Calculated properties

Formula	Symmetry	System	Functional	Remark	Result
CsLiTiCl6	P312	-	HSE06	-	calculated direct gap E_g^dir 3.69 eV; calculated band gap with SOC 3.66 eV
BaCuMg2S4	Cmcm	-	r2SCAN	-	Drude plasma energy ħΩ_p 1.74 eV; Fermi velocity v_F (rms) 2.12 ×10⁵ m/s; ρ_0λ product 36.3 ×10⁻¹⁶ Ω m²; ħω_p,min 0.83 eV; largest principal plasma frequency 2.49 eV; resistivity–mean free path product along the best axis 18.0 ×10⁻¹⁶ Ω m²
BiRu3O9	P3c1	-	r2SCAN+rVV10	-	mean atomic volume 12.2 Å³ per atom
zircon-type yttrium arsenate	-	V_O, in the growth limit that most favours this defect	r2SCAN with HSE06 band edges	further charges may be stable	ΔH_f (E_F = E_VBM + E_g/2) 0.56 eV
Ba2BiScO6	Fm-3m	holes	r2SCAN with spin–orbit coupling	-	maximum PF/τ at room temperature 34 ×10¹⁰ W/(m K² s); maximum PF/τ at 600 K 56 ×10¹⁰ W/(m K² s); maximum PF/τ at 900 K 69 ×10¹⁰ W/(m K² s)
BaMgO2	Cmcm	Li_Mg	DD-RSH-CAM	further charges may be stable	ε(-/0) − E_v 2.12 eV; E_c − ε(-/0) 4.11 eV
Y3PdN	Cmcm	-	r2SCAN	metallic, and in good metals electrons carry most of the heat	bulk-to-shear modulus ratio 4.26; speed of longitudinal sound waves 4.46 km/s; S-wave velocity V_S 1.88 km/s; Debye-averaged speed of sound 2.13 km/s; Debye temperature θ_D 230 K; lower limit of lattice thermal conductivity 0.60 W/(m·K)
scandium arsenate	P2_1/c	-	PBEsol	-	bulk modulus B 197 GPa
MgZnS2	Pmn2_1	-	r2SCAN	-	conduction-band Fröhlich electron–phonon coupling constant 0.736; electron polaron binding energy 35 meV; m*_pol (electron) 0.28 m₀; valence-band Fröhlich constant 1.57; polaron binding energy E_p (holes) 75 meV
Ca3Ir4Ge4	I-43m	-	r2SCAN	-	magnetization M 0.00 Bohr magnetons per atom
AgCu7	P-6m2	at a pressure of 6 GPa	r2SCAN	-	mean atomic volume 12.9 Å³ per atom
Cu2InAlSe4	I-42m	-	HSE06 with spin–orbit coupling	-	intrinsic electrical conductivity in the a direction divided by the relaxation time at 600 K 6.2e-05 ×10¹⁸ per Ω m s; intrinsic electrical conductivity in the a direction divided by the relaxation time at 900 K 0.0050 ×10¹⁸ per Ω m s; undoped conductivity σ along lattice vector c divided by scattering time τ at 600 K 5.4e-05 ×10¹⁸ per Ω m s; undoped conductivity σ along lattice vector c divided by scattering time τ at 900 K 0.0043 ×10¹⁸ per Ω m s